Compound  Space group  Method  Result
Ni2CoCa4C5  C2/m  r2SCAN+rVV10  unit cell volume 370.6 Å³; number of formula units Z 2; volume per atom 15.44 Å³
Mo2SbS2  P21/m  DFT (PBEsol)  conventional cell volume (10 atoms) 184.3 Å³; volume per atom 18.43 Å³